Computed values

Calculations on Hf5Si4 [P41212] (at 300 K) with r²SCAN yield a median MFP of heat-carrying phonons of 130 nm, a median group velocity of heat-carrying phonons of 2.8 km/s and a median lifetime of the phonons responsible for heat conduction of 45 ps.

Calculations on Cs5Au4Cl [Immm] with r²SCAN yield a formation energy relative to the convex hull of 54 meV atom⁻¹, an atomisation energy per atom of 2.53 eV/atom, a D_calc of 5.26 g/cc and a formation energy with SOC of -0.638 eV/atom.

With r²SCAN, we obtain for tetragonal Sr2ZrPd3As4 (strontium zirconium palladium arsenide) [P-4m2] a Sr-site V_zz of 0.89 ×10²¹ V/m², a η_Q(Sr) of 0.06, a size of the Sr NMR quadrupolar coupling C_Q of 6.55 MHz, a highest NQR transition frequency for Sr of 1.09 MHz, a Zr-site V_zz of 4.82 ×10²¹ V/m² and a η_Q(Zr) of 0.00.

With r2SCAN+rVV10, we obtain for monoclinic Ba4BiI3 (barium bismuth iodide) [P2/c] an intraband plasma frequency of 3.03 eV, a r.m.s. Fermi speed of 5.68 ×10⁵ m/s, a ρ·λ of 31.7 ×10⁻¹⁶ Ω m², a lowest free-carrier plasma energy of 2.67 eV, a plasma frequency along the direction where it is highest of 3.28 eV and a resistivity–mean free path product along the best axis of 27.8 ×10⁻¹⁶ Ω m².

With r2SCAN+rVV10 shifted to the HSE06 gap, we obtain for orthorhombic BaHgSnS4 (barium mercury tin sulfide) [Pnn2] a zero-frequency electronic refractive index of 2.33, an ion-clamped dielectric constant of 5.45, an optical constant n at 589 nm of 2.47, a double refraction at long wavelengths of 0.183, a birefringence at 589 nm of 0.219 and an Abbe number of 13.

With HSE06, we obtain for the rosiaite-type strontium metaantimonate(10-10) surface (terminated by half a plane of SrO2, with Sb beneath, from the bulk band edges) a surface ionization potential (IP) of 7.91 eV.

Calculations on Pmn21 Cu2ZnSiS4(010) on P42/mbc PdSe(100) with r2SCAN+rVV10 with HSE06 band edges yield a barrier height for holes going from Cu2ZnSiS4 to PdSe of -0.26 eV and a barrier height for electrons going from PdSe to Cu2ZnSiS4 of 1.53 eV.

With r²SCAN, we obtain for TaNb2O7F [Cmmm] a formation energy relative to the convex hull of 9 meV atom⁻¹, an atomisation energy per atom of 6.80 eV/atom, a D_calc of 6.22 g/cc and a formation energy with SOC of -3.022 eV/atom.

Calculations on C12H14CaN2O8 [C2/m] with r2SCAN+rVV10 yield a formation energy relative to the convex hull of 130 meV atom⁻¹, an atomisation energy per atom of 5.02 eV/atom and a D_calc of 1.69 g/cc.

Calculations on monoclinic ordered Na0.5Li0.5VSe0.25S1.75 [Cm] with HSE06 yield a ΔE_mix vs. P-3m1 NaLiV2S4 and P-3m1 NaLiV2Se4 of 4.790 meV atom⁻¹.

Calculations on hexagonal AuHf4N3 (gold hafnium nitride) [P63/mmc] with r²SCAN yield a resistivity–mean free path product along the worst axis of 36.2 ×10⁻¹⁶ Ω m².

With HSE06, we obtain for tetragonal Pd4Ag2ZnGa intermetallic [P4/mmm] (at the lattice parameters of Pd4Ag2ZnHg) a calculated E_g of 0.00 eV.

Calculations on cubic Sc3AlO6 (scandium aluminum oxide) [Ia-3] with HSE06 yield a calculated E_g of 4.85 eV.

With r2SCAN+rVV10, we obtain for NbOIBrCl [C2] a formation energy relative to the convex hull of 3 meV atom⁻¹, an atomisation energy per atom of 4.36 eV/atom, a D_calc of 4.28 g/cc and a formation energy with SOC of -1.581 eV/atom.

With r²SCAN, we obtain for TaV2Ru3 [P4/mmm] an absorption cross section per particle volume (C_abs/V) for a small sphere immersed in water, 400 to 700 nm of 6.5 μm²/μm³ and an absorption cross section per particle volume (C_abs/V) for a small sphere immersed in water, 700 to 1350 nm of 3.3 μm²/μm³.

Calculations on Ba3Ni6V2O8(AsO4)4 [P1] with r2SCAN+U yield a second-order elastic constant C24 of 14.1 GPa, a second-order elastic constant C25 of -0.6 GPa, a second-order elastic constant C26 of -0.2 GPa, a second-order elastic constant C34 of 15.6 GPa, a second-order elastic constant C35 of 1.0 GPa and a second-order elastic constant C36 of -1.6 GPa.

Calculations on the (100) surface plane of monoclinic Mg8ZnGa2 intermetallic [C2/m] (Mg-terminated, with Ga, Mg and Mg beneath) with r²SCAN yield a surface formation energy of 0.76 J/m2.

With r²SCAN, we obtain for tetragonal GeLa2Ni4P3 [P4mm] a mean Bader effective charge Q_B of La of 1.54 e, a mean Bader effective charge Q_B of Ni of -0.07 e, a mean Bader effective charge Q_B of Ge of -0.34 e and a mean Bader effective charge Q_B of P of -0.82 e.

With r²SCAN, we obtain for the monoclinic AuNaO14S4(001) surface [P21/c] (O-terminated, with O, S, O, O and O beneath, from the bulk band edges) a surface ionization potential (IP) of 9.22 eV.

With PET-OMAD-S (machine-learned potential), we obtain for tetragonal Ti3InSi2 (titanium indium silicide) [P4/mmm] a lowest zone-center optical phonon frequency (negative if imaginary) of 87.87 cm-1.

Calculations on the orthorhombic B13C2Na(010) surface [Imma] with r²SCAN (remark: may be polar) yield a surface formation energy of 2.45 J/m2.

Calculations on tetragonal GeMoN4Na2 [I-4] with HSE06 yield a calculated E_g of 2.93 eV.

With r²SCAN, we obtain for Na2Nb2SeS3 [P3m1] an electronic band gap at the r2SCAN level without SOC of 0.75 eV.

Calculations on orthorhombic KTl2ZnF5 (potassium thallium zinc fluoride) [Immm] with HSE06 yield a calculated E_g of 4.44 eV.